With r²SCAN, we obtain for BeMg2SeTe2 (Imm2) a cell volume per atom of 27.3 A^3/atom.
Calculations on FeV15 (Cmmm, #65) (under 4 GPa) with PET-MAD-S 1.6 (machine-learned potential) yield a cell volume per atom of 12.8 A^3/atom.
With GGA-PBEsol, we obtain for ZrW3 (Immm) a cell volume per atom of 16.8 A^3/atom.
With r2SCAN+rVV10, we obtain for AgBr2Cl (Cm, #8) a cell volume per atom of 26.4 A^3/atom.